Simulation summary

Within DFT-r2SCAN, NiPd₂Zn (P4/mmm, no. 123) is found to have a unit cell volume of 53.60 Å³ and a number of atoms in the cell of 4.